Computed values

Q: What does r2SCAN+U give for MnO₂Zn (P3m1, No. 156)?
A: The volume of the conventional unit cell is 50.24 Å³ and the number of formula units Z is 1.